{"compound": "K₃ScGe₂O₇", "space_group": "P6₃/mmc", "method": "r2SCAN shifted to the HSE06 gap", "refractive index in the long-wavelength limit": 1.68, "clamped-ion dielectric permittivity ε(∞)": 2.81, "real part of the complex refractive index at 589 nm": 1.70, "static electronic birefringence": 0.004, "optical birefringence at 589 nm": 0.005, "reciprocal dispersive power": 44}
{"compound": "rock-salt lead telluride", "space_group": "Fm-3m", "system": "negative charge carriers (e⁻)", "method": "HSE06 + spin-orbit coupling", "maximum PF/τ at room temperature [×10¹⁰ W/(m K² s)]": 5.1, "maximum PF/τ at 600 K [×10¹⁰ W/(m K² s)]": 22, "maximum PF/τ at 900 K [×10¹⁰ W/(m K² s)]": 51}
{"compound": "2H-tungsten diselenide", "system": "Vac_Se defect", "method": "HSE06", "net spin magnetic moment ms at defect charge 0 [Bohr magnetons]": 0, "net spin magnetic moment ms at defect charge -1 [Bohr magnetons]": 1}
{"compound": "amorphous Nb–Hf–O (20.1 at.% Nb, 9.9 at.% Hf and 70 at.% O)", "method": "r2SCAN+rVV10", "remark": "a learned potential made the glass", "ρ [g/cm³]": 5.830, "Young modulus [GPa]": 96.912, "mean coordination of the cations": 5.939, "average distance between bonded atoms [Å]": 2.019, "per-atom formation energy [eV atom⁻¹]": -3.109}
{"compound": "AgPdF₄ (silver palladium fluoride)", "space_group": "C2/m", "system": "calculated at 300 K", "method": "r²SCAN", "median group velocity vg of the heat carriers in the direction of maximum thermal conductivity [km s⁻¹]": 1.9, "median phonon lifetime (heat-carrying modes, κ_max direction) [ps]": 1.9}
{"compound": "C₁₂H₁₀Cl₂HgN₂O₄", "space_group": "P-1", "system": "pressurized to 1.5 GPa", "method": "r2SCAN+D3(BJ)", "computed Eg [eV]": 2.27}
{"compound": "Ta-Ni compound TaNi", "space_group": "Cmcm", "method": "HSE12s", "computed Eg [eV]": 0.00}
{"compound": "Sr2Pt3", "space_group": "Cmce", "method": "r²SCAN", "bulk elastic modulus [GPa]": 90}
{"compound": "SrAg₂P₄ (strontium silver phosphide)", "space_group": "I4/mmm", "method": "HSE06", "computed Eg [eV]": 0.00}
{"compound": "Ba₃Bi₂O₆ (barium bismuth oxide)", "space_group": "P-1", "system": "negative charge carriers (e⁻)", "method": "r2SCAN + spin-orbit coupling", "Seebeck coefficient α for a doping density of 1e+18/cm³ at room temperature [μV/K]": -661, "Seebeck coefficient α for a doping density of 1e+19/cm³ at room temperature [μV/K]": -462, "Seebeck coefficient α for a doping density of 1e+20/cm³ at room temperature [μV/K]": -263, "Seebeck coefficient α for a doping density of 1e+21/cm³ at room temperature [μV/K]": -53}
{"compound": "Sr2RhP", "space_group": "R3m", "method": "r2SCAN+rVV10", "G [GPa]": 11.3, "Young modulus [GPa]": 30.4, "Poisson's ratio": 0.35, "mass density [g/cm³]": 4.26, "bulk modulus −V(∂P/∂V) [GPa]": 30.1, "elastic anisotropy index Aᵁ": 6.5}
{"compound": "Ca₂BN₂H", "space_group": "Pnma", "method": "r²SCAN", "Bader partial charge averaged over Ca sites [e]": 1.54, "Bader partial charge averaged over B sites [e]": 2.09, "Bader partial charge averaged over N sites [e]": -2.20, "Bader partial charge averaged over H sites [e]": -0.76}
{"compound": "TaTcS₄ (tantalum technetium sulfide)", "space_group": "Pm", "method": "r2SCAN+rVV10", "unsigned quadrupole coupling constant (QCC) of Tc [MHz]": 35.0, "maximum technetium nuclear quadrupole resonance (NQR) frequency [MHz]": 5.83}
{"compound": "C36 ThMg₂", "space_group": "P6₃/mmc", "method": "r²SCAN", "DOS(EF) [per eV per atom]": 0.79}
{"compound": "silver tetrachloropalladate (Ag₂PdCl₄)", "space_group": "Cmce", "method": "r²SCAN", "electron density-of-states effective mass [m0]": 4.8, "electron effective density of states (Nc) at room temperature [per cm³]": 2.6e+20, "energy of the next conduction band above the lowest one [eV]": 0.00, "effective mass (holes) [m0]": 1.2, "DOS effective mass m*_DOS (holes) [m0]": 1.4, "effective density of states at the valence band edge at room temperature [per cm³]": 4.1e+19}
{"compound": "amorphous Hf–Si–Al–O (14.3 at.% Hf, 11.2 at.% Si, 9.4 at.% Al and 65.1 at.% O)", "method": "r2SCAN+rVV10", "remark": "a learned potential made the glass", "harmonic specific heat at 500 K [J g⁻¹ K⁻¹]": 0.504, "harmonic specific heat at 600 K [J g⁻¹ K⁻¹]": 0.529}
{"compound": "La-In-Al compound La₂InAl₃", "space_group": "Fmmm", "method": "r²SCAN", "bare plasma frequency ωpl [eV]": 3.41, "root mean square (RMS) electron velocity on the Fermi surface [×10⁵ m/s]": 4.80, "ρλ [×10⁻¹⁶ Ω m²]": 21.5, "smallest principal plasma frequency [eV]": 2.79, "ωp,max [eV]": 3.78, "ρλ product along the best axis [×10⁻¹⁶ Ω m²]": 17.8}
{"compound": "Y₆IrSe₅ (yttrium iridium selenide)", "space_group": "C2/m", "method": "r²SCAN", "mass density [g/cm³]": 6.27, "energy relative to the most stable decomposition products [meV per atom]": -61, "cohesive energy per atom [eV atom⁻¹]": 5.60, "N(EF) [per eV per atom]": 0.58}
{"compound": "Fe2Co2Pt3", "space_group": "Cmmm", "method": "r²SCAN", "imaginary part of the interband dielectric function at 3 eV": 16, "imaginary part of the interband dielectric function at 5 eV": 6.5}
{"compound": "ZnSiO3", "space_group": "Amm2", "system": "on the lattice of ZnGeO3", "method": "HSE06+BSE", "binding energy of the first direct exciton [eV]": 0.898, "RI at 589 nm (incl. excitons)": 1.737, "measured": "unstrained ZnSiO3 (amorphous): refractive index 1.65 (at 589 nm)"}
{"compound": "Zr3Te4", "space_group": "P63/m", "method": "r2SCAN+rVV10", "elastic constant C11 [GPa]": 79.4, "elastic constant C12 [GPa]": 32.3, "elastic constant C13 [GPa]": 34.2, "elastic constant C33 [GPa]": 93.2, "elastic constant C44 [GPa]": 43.7}
{"compound": "aluminum selenide (Al₂Se₃)", "space_group": "Imm2", "method": "r2SCAN+rVV10", "formation enthalpy [eV atom⁻¹]": -0.99, "measured": "Al2Se3 (phase not stated): formation enthalpy -540 kJ/mol (298 K)"}
{"compound": "MnAl₂Cl₈ (manganese aluminum chloride)", "space_group": "C2/c", "method": "HSE06", "largest sphere-integrated Mn moment magnitude [Bohr magnetons]": 4.51}
{"compound": "KYbGeSe₄", "space_group": "P2₁", "method": "r2SCAN+rVV10", "volume per atom [Å^3/atom]": 27.8}
{"compound": "CsLiUI₆ (cesium lithium uranium iodide)", "space_group": "P-31c", "method": "r2SCAN+U", "number of electrons in occupied 5p states per Cs atom": 6.0, "centroid of the occupied Cs 5p PDOS (E_VBM = 0) [eV]": -7.51, "number of electrons in occupied 6d states per U atom": 2.3, "number of electrons in occupied 5f states per U atom": 2.8, "centroid of the occupied U 5f PDOS (E_VBM = 0) [eV]": -0.62, "number of electrons in occupied 5p states per I atom": 5.4}
{"compound": "monoclinic zirconia", "space_group": "P2₁/c", "system": "Ge_Zr–Sr_Zr center", "method": "HSE06", "remark": "shallow levels aren't counted", "lower limit of the stable charge-state range [e]": -4}
{"compound": "Ba₃AgUS₆ (barium silver uranium sulfide)", "space_group": "R-3c", "system": "(01-12) face, terminated by a half layer of BaAg, with S beneath, from the bulk band edges", "method": "r2SCAN+rVV10", "surface ionization potential (IP) [eV]": 3.73}
{"compound": "Pd8CuSi2", "space_group": "C2/m", "method": "r²SCAN", "volume per atom [Å^3/atom]": 14.4}
{"compound": "Mg-Pt-In compound Mg₂Pt₂In", "space_group": "Immm", "method": "r²SCAN", "Re(ε) at 633 nm": -2.3, "imaginary part of the dielectric constant at a wavelength of 633 nm": 5.0}
{"compound": "CaGe(BO₃)₂", "space_group": "R-3", "method": "r²SCAN", "remark": "without LO-TO splitting", "top zone-centre optical mode [cm⁻¹]": 1246}
{"compound": "BiP3O9", "space_group": "P21/c", "system": "at 300 K", "method": "r²SCAN", "lattice thermal conductivity κL [W/(m·K)]": 1.5, "phonon thermal conductivity of the isotopically pure crystal [W/(m·K)]": 1.5, "lattice thermal conductivity of a polycrystal with 100 nm grains [W/(m·K)]": 1.2, "phonon thermal diffusivity [mm²/s]": 0.74, "volumetric specific heat at constant volume [MJ/(m³ K)]": 2.01}
{"compound": "dicesium disulfide (Cs₂S₂)", "space_group": "Immm", "method": "r2SCAN+rVV10", "Cs-site Vzz [×10²¹ V/m²]": -3.56, "cesium electric field gradient (EFG) asymmetry parameter": 0.68, "unsigned quadrupole coupling constant (QCC) of Cs [MHz]": 0.295, "maximum cesium nuclear quadrupole resonance (NQR) frequency [MHz]": 0.060, "S-site Vzz [×10²¹ V/m²]": 27.4, "sulfur electric field gradient (EFG) asymmetry parameter": 0.05}